DFT results

[HSE] Sc₁₁Ga₄SnO₂₄ (P1, no. 1): conventional cell volume (80 atoms) = 919.2 Å³, volume per atom = 11.49 Å³
[r²SCAN] LaOBr (P4/nmm, no. 129): cell volume (6 atoms) = 131.2 Å³, volume per atom = 21.87 Å³
[GGA-PBE] ZrTa3Si4 (Pmm2): cell volume V = 133.0 Å³, number of atoms in the cell = 8
[GGA-PBEsol] Ag₈Sn (I4/mmm, no. 139): cell volume V = 311.0 Å³, number of formula units Z = 2
[r²SCAN+rVV10] FrNbCl₆ (C2/c, no. 15): volume of the unit cell (32 atoms) = 923.5 Å³
[HSE] Mg₂PbGeP₄ (I4̄, no. 82): cell volume V = 385.5 Å³, number of formula units Z = 2
[PET-OMat-S (machine-learned potential)] KAgSnCl₆ (P312, no. 149): volume of the conventional unit cell = 283.2 Å³, number of formula units Z = 1, volume per atom = 31.47 Å³
[GGA-PBE] Tc (Fm3̄m, no. 225): unit-cell volume = 57.50 Å³, number of atoms in the cell = 4
[vdW-DF-cx] Sc₃IrZn₂ (P4/mmm, no. 123): cell volume = 104.9 Å³, number of atoms in the cell = 6
[r²SCAN] Y₄PdAg₃ (Im3̄m, no. 229): conventional cell volume = 371.2 Å³, number of formula units Z = 2
[rVV10] SnGeSe4 (C2/c) (remark: doubtful: it relaxed to a cell whose proportions differ from the given one's by over 8%): volume of the conventional unit cell = 609.1 Å³, number of formula units Z = 4
[r²SCAN] SrNiSnH₂ (P6₃/mmc, no. 194): cell volume = 155.3 Å³, number of formula units Z = 2, volume per atom = 15.53 Å³
[GGA-PBEsol] Y2BiSbS6 (Pm): volume of the conventional unit cell (10 atoms) = 228.1 Å³
[GGA-PBE] wurtzite AgI: cell volume V = 146.4 Å³, number of formula units Z = 2, volume per atom = 36.61 Å³
[CHGNet 0.3.0 (machine-learned potential)] NiCu (P-6m2): unit cell volume (2 atoms) = 22.39 Å³
[GGA-PBEsol] Fe₄Co₃Ni (P4/mmm, no. 123): volume of the unit cell (8 atoms) = 87.99 Å³
[LDA] orthorhombic LaScO₃: cell volume (20 atoms) = 255.6 Å³
[r²SCAN+rVV10] AuZn2Bi (P21/m): cell volume (48 atoms) = 970.6 Å³
[r²SCAN+rVV10] Pb₃Bi₂Te₂Se₄ (R3̄m, no. 166): conventional cell volume (hexagonal axes) = 1016 Å³, number of formula units Z = 3
[GGA-PBEsol] Ta₃In₂Se₆ (R32, no. 155): unit-cell volume (hexagonal axes) = 756.1 Å³, number of atoms in the cell = 33
[r²SCAN] BaRh2Ge2 (I4/mmm): unit cell volume = 214.0 Å³, number of formula units Z = 2
[PET-MAD-S 1.6 (machine-learned potential)] Ta5Zn3 (I4/mcm): volume of the unit cell (Z = 4) = 521.4 Å³
[GGA-PBE] BaCd2P2 (P-3m1): cell volume V = 130.0 Å³, number of atoms in the cell = 5
[r²SCAN] LiCu2Mn6Te9 (Pmmn): conventional cell volume = 1025 Å³, number of formula units Z = 2, volume per atom = 28.47 Å³